Simulation summary

crystal & space group & theory & conventional cell volume (24 atoms) [Å³] & volume per atom [Å³] \\
\hline
MoZnO$_{4}$ & P2$_{1}$/c & PET-OMAD-S (machine-learned potential) & 626.2 & 26.09 \\